First-principles data

* Sr<sub>2</sub>ScAg<sub>3</sub> [No. 123]: WC volume of the conventional unit cell 149.0 Å³, number of atoms in the cell 6, volume per atom 24.83 Å³